Simulation summary

compound & symmetry & functional & result \\
\hline
Ba$_{2}$SrTi$_{3}$O$_{9}$ & Cmmm & r2SCAN & unit cell volume 374.1 Å³; number of atoms in the cell 30; volume per atom 12.47 Å³ \\
Sc$_{2}$HfZrN$_{4}$ & P2/m & r2SCAN & unit-cell volume 92.72 Å³; number of formula units Z 1 \\